Computed values

orthorhombic ordered Ta<sub>0.25</sub>Nb<sub>0.75</sub>Mo (Pmmm, no. 47); r²SCAN; d<sub>max</sub> from Mo to its first coordination shell 2.793 Å